Computed values

[DFT (r2SCAN)] PbBiO2F [P2_1/m, no. 11]: volume of the conventional unit cell (Z = 2) = 178.7 Å³
[DFT-PBE] Ti3Sb [Pm-3n, no. 223]: unit cell volume (Z = 2) = 142.0 Å³, volume per atom = 17.75 Å³
[rev-vdW-DF2] HfTaSnTe6 [P3m1]: unit cell volume = 267.1 Å³, number of formula units Z = 1
[PET-OMAD-S (machine-learned potential)] AuZnPt4 [Pm, no. 6]: unit-cell volume = 90.52 Å³, number of formula units Z = 1
[r2SCAN+rVV10] Pu2SnCl8 [C2/m, no. 12]: volume of the unit cell = 581.7 Å³, number of formula units Z = 2
[optB88-vdW] GeSb2Se4 [R3m, no. 160]: unit cell volume (hexagonal axes, Z = 3) = 577.7 Å³
[DFT (r2SCAN)] MnHf29N40 [Cm, no. 8]: cell volume (140 atoms) = 1838 Å³
[HSEsol] Mg8Cd7GeSe8S8 [Cm, no. 8]: volume of the unit cell = 1610 Å³, number of atoms in the cell = 64
[hybrid DFT (HSE06)] B19 TiAu martensite: conventional cell volume (Z = 2) = 67.69 Å³, volume per atom = 16.92 Å³
[r2SCAN+rVV10] ZrNb2Te6 [P-31m]: conventional cell volume (Z = 1) = 252.6 Å³
[HISS] Ti5Cu [Cmmm]: unit cell volume = 194.8 Å³, number of atoms in the cell = 12, volume per atom = 16.23 Å³
[MACE-MPA-0+D3(BJ) (machine-learned potential)] Ga3AlO6 [Cm, no. 8]: unit cell volume = 206.8 Å³, number of formula units Z = 2
[DFT (r2SCAN)] YAg3 [Pmmn]: unit cell volume = 160.7 Å³, number of formula units Z = 2
[DFT (r2SCAN)] TiMoSi2C4 [P3m1]: unit cell volume (Z = 1) = 93.51 Å³, volume per atom = 11.69 Å³
[AM05] SrMgO2 [P4/nmm, no. 129]: unit cell volume (8 atoms) = 109.7 Å³
[optB86b-vdW] CuThCl [P-3m1, no. 164]: volume of the unit cell (Z = 2) = 148.4 Å³, volume per atom = 24.74 Å³